Task: estimate the r2SCAN result for Si2Se3S in Cm (remark: signs depend on the cell's orientation).
Answer: second-harmonic coefficient (d11) -2.24 pm/V, second-harmonic coefficient (d33) 0.15 pm/V, second-harmonic coefficient (d31) -0.14 pm/V, second-harmonic coefficient (d32) -0.06 pm/V, second-harmonic coefficient (d12) -0.01 pm/V and second-harmonic coefficient (d13) 0.00 pm/V

Q: What does r2SCAN give for CuAl3Se5 in P1 (remark: signs depend on the cell's orientation)?
A: The second-harmonic coefficient (d23) is 3.59 pm/V, the second-harmonic coefficient (d31) is 2.76 pm/V, the second-harmonic coefficient (d11) is -2.51 pm/V and the second-harmonic coefficient (d33) is 0.19 pm/V.

Task: estimate the r2SCAN result for CaHfSi2O7 in C2 (remark: signs depend on the cell's orientation).
Answer: second-harmonic coefficient (d22) -0.93 pm/V, second-harmonic coefficient (d14) -0.84 pm/V, second-harmonic coefficient (d23) 0.57 pm/V and second-harmonic coefficient (d16) 0.08 pm/V